DFT results

At the PBEsol level, PtCdPb (F4̄3m) shows a volume of the unit cell of 275.8 Å³, a number of formula units Z of 4 and a volume per atom of 22.99 Å³.